Calculated properties

CsRb2Bi in Fm-3m | r2SCAN+rVV10 | mean Bader basin volume V_Bader of Cs 42.3 Å^3 | mean Bader basin volume V_Bader of Rb 31.3 Å^3 | mean Bader basin volume V_Bader of Bi 74.3 Å^3
YAg2O4 in C2/c | r2SCAN and HSE06 | optical dielectric constant 7.16 | ionic part of the relative permittivity 6.72 | optical index n 2.68 | birefringence Δn 0.319 | below-gap reflectance 0.208 | electronic polarizability 14.1 Å³ per formula unit
Hf4ZrRh in P4/mmm, ε_[001] = -0.5%, uniaxial | DFT (r2SCAN) | cell length a 3.228 Å | c lattice constant 11.87 Å | density 12.19 g cm⁻³ | average nearest-neighbor distance 2.960 Å | shortest Rh–neighbor distance in the first coordination shell 2.806 Å | maximum distance from Rh to its first-shell neighbors 2.806 Å
CsPuTaO6 in Imma | DFT (r2SCAN) | hole effective mass along the b axis 3.0 m0 | hole eff. mass (c direction) 27 m0